{"formula": "orthorhombic HgMgCl₃", "sg": "Immm", "xc": "r²SCAN+rVV10", "calculated density [g cm⁻³]": 4.25, "formation energy with respect to competing phases [meV atom⁻¹]": 159, "cohesive energy [eV atom⁻¹]": 2.77}
{"formula": "rhombohedral Tl₆TeO₁₂", "sg": "R3̄", "xc": "r2SCAN", "net magnetization [μB per atom]": 0.00}
{"formula": "tetragonal ordered Ta₀.₇₅Nb₀.₂₅C", "sg": "P4/mmm", "xc": "PBE", "cell volume per atom [Å³ per atom]": 11.2}
{"formula": "BiSbSe2Te", "sg": "R3m", "xc": "optB88-vdW", "isotropic shear modulus μ (Hill approximation) [GPa]": 21.13, "Young's modulus E in the Hill approximation [GPa]": 52.69, "elastic stiffness coefficient c11 [GPa]": 78.09, "elastic stiffness coefficient c12 [GPa]": 21.19, "elastic stiffness coefficient c13 [GPa]": 22.17}